First-principles data

Crystal	Symmetry	Functional	Result
Cs2SiAs2	Ibam	DFT (PBEsol)	unit cell volume (20 atoms) 693.8 Å³
trigonal WTeReSe9	P3m1	PET-OMAD-S (machine-learned potential)	unit cell volume 307.2 Å³; number of atoms in the cell 12; volume per atom 25.60 Å³